{"formula": "monoclinic C₇H₁₆NPSi", "sg": "P2₁/m", "xc": "r2SCAN+rVV10", "mh* along b [m_e]": 2.5, "hole effective mass mh* at 18° to the [101] axis [m_e]": 3.9, "hole effective mass mh* at 11° to the [101̄] axis [m_e]": 16}
{"formula": "Ag4AlF7", "sg": "C2/m", "xc": "r2SCAN meta-GGA", "mh* along b [m_e]": 1.7}